DFT results

TiNi3Al5 [Imm2]
functional: SevenNet-l3i5 (machine-learned potential)
volume of the unit cell (18 atoms): 278.8 Å³

TiSi2O6 [C2]
functional: rigid-ion Morse (force field)
volume of the unit cell (18 atoms): 258.6 Å³

LiGdS2 [R-3m]
functional: DFT-r2SCAN
volume of the unit cell (hexagonal axes): 251.2 Å³
number of atoms in the cell: 12

Hf4C3N [R-3m]
functional: r2SCAN+rVV10
volume of the unit cell (hexagonal axes, 24 atoms): 293.3 Å³

Ga2Se2Te [C2/m]
functional: DFT-r2SCAN
volume of the unit cell (Z = 2): 249.8 Å³

A-site-ordered perovskite BaLaCo2O6
functional: DFT-r2SCAN
volume of the unit cell: 116.0 Å³
number of atoms in the cell: 10

Ca7Mn16ZnAs16 [Cm]
functional: DFT-r2SCAN
volume of the unit cell (Z = 2): 1719 Å³

BaNiBi3 [P63/mmc]
functional: DFT-r2SCAN
volume of the unit cell (10 atoms): 302.6 Å³